According to rVV10, B2 AlRh (space group Pm-3m, #221) has a unit cell volume (Z = 1) of 27.50 Å³. At the r2SCAN meta-GGA level, W2Mo2Fe3 (space group P6/mmm) shows a unit cell volume (Z = 1) of 96.11 Å³.